Q: What does r²SCAN give for a pair made of a magnesium-for-scandium substitution and an oxygen vacancy defect in C-type Sc2O3?
A: The lowest obtained energy ΔE_min at 3.68 Å defect spacing and charge +1, measured from the closest-pair configuration is 0.62 eV, the lowest obtained energy ΔE_min at 3.9 Å defect spacing and charge +1, measured from the closest-pair configuration is 0.58 eV, the lowest obtained energy ΔE_min at 4.16 Å defect spacing and charge +1, measured from the closest-pair configuration is 0.65 eV, the lowest obtained energy ΔE_min at 4.17 Å defect spacing and charge +1, measured from the closest-pair configuration is 0.64 eV, the lowest obtained energy ΔE_min at 4.18 Å defect spacing and charge +1, measured from the closest-pair configuration is 0.60 eV and the lowest obtained energy ΔE_min at 4.2 Å defect spacing and charge +1, measured from the closest-pair configuration is 0.58 eV.

Task: estimate the r²SCAN result for Ge on Zr's site next to Ge on Zr's site in monoclinic ZrO2 [P21/c].
Answer: lowest obtained energy ΔE_min at 4.56 Å defect spacing and charge 0, measured from the closest-pair configuration 0.27 eV